Calculated properties

Compound, Symmetry, Case, Method, Remark, Result
Pd15P2, R-3, -, r2SCAN, -, minimum palladium–phosphorus bond distance d_min 2.25 angstrom; minimum Pd–Pd interatomic distance 2.67 angstrom
Bi2TeSe2, R3m, electrons, r2SCAN + SOC, "The undoped crystal's own electrons and holes change the coefficient by 10 μV/K or more up to 10¹⁸ per cm³ at 300 K, up to 10¹⁹ at 600 K and up to 10²⁰ at 900 K, and the second set's often at heavier doping and lower temperature too. Those values hang on the gap, and on giving electrons and holes the same relaxation time. r2SCAN usually makes a gap too narrow. HSE06 gives these bands a gap of 0.05 eV", max. power factor/τ (T = 300 K) 2.4 ×10¹⁰ W/(m K² s); max. power factor/τ (T = 600 K) 7.5 ×10¹⁰ W/(m K² s); max. power factor/τ (T = 900 K) 18 ×10¹⁰ W/(m K² s)